Simulation summary

antiperovskite Mn3SnN (space group Pm-3m, no. 221) by r2SCAN meta-GGA => rms vibrational amplitude of manganese along a single axis at T = 298 K 0.081 Å, rms vibrational amplitude of tin along a single axis at T = 298 K 0.073 Å, rms vibrational amplitude of nitrogen along a single axis at T = 298 K 0.075 Å
Cd2TeSe (space group P-4m2, no. 115) by r²SCAN+rVV10 => rms vibrational amplitude of cadmium along a single axis at T = 298 K 0.153 Å, rms vibrational amplitude of tellurium along a single axis at T = 298 K 0.133 Å, rms vibrational amplitude of selenium along a single axis at T = 298 K 0.131 Å
chenite (Pb4Cu(SO4)2(OH)6) by r2SCAN meta-GGA => rms vibrational amplitude of lead along a single axis at T = 298 K 0.116 Å, rms vibrational amplitude of copper along a single axis at T = 298 K 0.108 Å, rms vibrational amplitude of hydrogen along a single axis at T = 298 K 0.176 Å, rms vibrational amplitude of sulfur along a single axis at T = 298 K 0.113 Å, rms vibrational amplitude of oxygen along a single axis at T = 298 K 0.137 Å
CuFeSe2 (copper iron selenide) (space group P-42m, no. 111) by r2SCAN meta-GGA => rms vibrational amplitude of copper along a single axis at T = 298 K 0.125 Å, rms vibrational amplitude of iron along a single axis at T = 298 K 0.106 Å, rms vibrational amplitude of selenium along a single axis at T = 298 K 0.107 Å